When a neutral nickel-site vacancy (VNi) in BBiNi2O10P2 (P2_1/m, monoclinic) (nickel-rich environment) is calculated with r2SCAN+U, the Δμ_tot is 2 μ_B.

When hole-type charge carriers in O11P2SrTa2 (R-3m, rhombohedral) is calculated with HSE06 + SOC, the thermopower at 600 K for a doping level of 1e+18 cm⁻³ is 792 μV K⁻¹, the thermopower at 600 K for a doping level of 1e+19 cm⁻³ is 593 μV K⁻¹, the thermopower at 600 K for a doping level of 1e+20 cm⁻³ is 395 μV K⁻¹ and the thermopower at 600 K for a doping level of 1e+21 cm⁻³ is 194 μV K⁻¹.